{"compound": "CuPO4", "space_group": "Pnma", "method": "r2SCAN", "E(VB) − E(VB−1) [eV]": 0.00}
{"compound": "Zr2TiPtN", "space_group": "P4/mmm", "method": "r2SCAN", "abs(CQ) for Ti [MHz]": 59.7, "highest zero-field quadrupole resonance frequency of the Ti nuclei [MHz]": 12.8, "electric field gradient Vzz at N [×10²¹ V/m²]": -0.97, "(Vxx − Vyy)/Vzz at the N site": 0.00, "abs(CQ) for N [MHz]": 0.480, "highest zero-field quadrupole resonance frequency of the N nuclei [MHz]": 0.360}
{"compound": "Pnma Ir2Si(010) on R-3c Al2O3(11-23)", "method": "r2SCAN+rVV10 with HSE06 band edges", "remark": "this method failed a lab check: a barrier's change between two metals on one substrate", "n-type SBH [eV]": 4.29, "p-type SBH [eV]": 3.90}
{"compound": "RhPtZn2", "space_group": "Fm-3m", "method": "r2SCAN", "R at λ = 450 nm [%]": 46, "R at λ = 550 nm [%]": 56, "R at λ = 633 nm [%]": 56, "R at λ = 650 nm [%]": 55}
{"compound": "ZrTi2Ge", "space_group": "P42/n", "system": "double counting: fixed, bands: pbesol, kelvin: 600", "method": "PBEsol+DMFT at 600 K with a fixed double counting, paramagnetic", "charge gap of the paramagnetic DMFT solution [eV]": 0.0, "effective mass enhancement from dynamical mean-field theory": 1.22, "γ per formula unit (DMFT) [mJ/(mol K²)]": 14.5, "maximum persistent local magnetic moment along one axis in the paramagnetic state (DMFT) [μB]": 0.29, "largest DMFT instantaneous local moment m_inst along the spin quantisation axis [μB]": 1.68}
{"compound": "Ti6CuZn5", "space_group": "Cmmm", "method": "r2SCAN", "critical temperature for antiferromagnetic order [K]": 278, "molecular-field ordering temperature [K]": 370, "θCW [K]": -132, "spin-wave bandwidth [meV]": 426, "spin-wave velocity vsw (maximum) [km s⁻¹]": 69}
{"compound": "bilayer TiNI", "method": "r2SCAN+rVV10", "remark": "this method failed a lab check: normal stiffness", "normal interface stiffness (Knn) [GPa/nm]": 42.6}
{"compound": "CaAu2F8", "space_group": "P4/mcc", "method": "r2SCAN", "number of 5d electrons per gold atom in filled states": 8.6, "VBM-referenced center of mass of the occupied Au 5d partial DOS [eV]": -2.68, "number of 2p electrons per fluorine atom in filled states": 5.6, "VBM-referenced center of mass of the occupied F 2p partial DOS [eV]": -2.83}
{"compound": "a-HfO2", "system": "Mn_Hf", "method": "HSE06", "remark": "this method missed its lab check; a learned potential made the glass", "σ of the vertical level E − EV over sites, q = +1 → 0 [eV]": 1.00, "σ of the vertical level E − EV over sites, q = 0 → -1 [eV]": 0.27, "σ of the vertical level E − EV over sites, q = -1 → 0 [eV]": 0.27, "σ of the vertical level E − EV over sites, q = -1 → -2 [eV]": 0.32, "σ of the vertical level E − EV over sites, q = -2 → -1 [eV]": 0.52}
{"compound": "wurtzite zinc(II) oxide", "system": "Ga_Zn-Sn_Zn associate", "method": "HSE06", "complex binding energy (Ga_Zn[+] + Sn_Zn[2+] -> (Ga_Zn–Sn_Zn)[3+], > 0 is attractive) [eV]": -0.81, "complex binding energy (Ga_Zn[+] + Sn_Zn[+] + e⁻ -> (Ga_Zn–Sn_Zn)[+], > 0 is attractive) [eV]": 0.00}
{"compound": "CuBSeS", "space_group": "Cc", "system": "V_Cu", "method": "HSE06", "ε(0/-) − Ev [eV]": 0.07, "Ec − ε(0/-) [eV]": 2.31}
{"compound": "AgZn3InS5", "space_group": "P1", "system": "Zn on Ag's site, site 1a at 0.5 0.52 0.6, in the growth that favours it most", "method": "r2SCAN with HSE06 band edges", "E_f(q = +1, EF = E_VBM) [eV]": -1.08, "E_f(q = 0, EF = E_VBM) [eV]": 1.29, "E_f(q = -1, EF = E_VBM) [eV]": 3.91}